| compound | symmetry | functional | result |
|---|---|---|---|
| ZnPb3S3Te | R3m, No. 160 | GGA-PBEsol | cell volume V (hexagonal axes) 660.7 Å³; number of formula units Z 3 |
| Zn5Mg3Se6Te2 | P1, No. 1 | PET-OMat-S+D3(BJ) (machine-learned potential) | cell volume V 405.0 Å³; number of atoms in the cell 16 |
| Sc4MgC2S | P-6m2, No. 187 | GGA-PBEsol | cell volume V (8 atoms) 137.1 Å³ |
| V2SrBa3O8 | Amm2, No. 38 | r²SCAN | cell volume V (28 atoms) 406.2 Å³ |